Computed values

PBE+D3(BJ) predicts that Cd1 O2 Sn1 (P4mm) has a unit-cell volume (4 atoms) of 67.39 Å³ and a volume per atom of 16.85 Å³.
DFT-PBE predicts that Cu3 N1 Rh1 (Pm-3m) has a unit-cell volume (Z = 1) of 57.83 Å³.
MACE-MPA-0 (machine-learned potential) predicts that Na2SO4 (V) has a unit-cell volume (Z = 8) of 745.5 Å³.
r2SCANh predicts that Mn3 Si1 (Fm-3m) has a unit-cell volume (16 atoms) of 223.2 Å³.
r2SCAN+rVV10 gives Ba2 Ir1 Rh3 (R-3m) a unit-cell volume (hexagonal axes, 18 atoms) of 359.3 Å³ and a volume per atom of 19.96 Å³.
rev-vdW-DF2 predicts that Ba5 F6 Sb2 Te5 (Pm) has a unit-cell volume of 504.2 Å³ and a number of atoms in the cell of 18.
DFT-r2SCAN gives Al1 Fe1 Ga1 Se4 (I-4) a unit-cell volume of 341.9 Å³, a number of atoms in the cell of 14 and a volume per atom of 24.42 Å³.
DFT-r2SCAN gives proustite (Ag3AsS3) a unit-cell volume (hexagonal axes, Z = 6) of 910.0 Å³.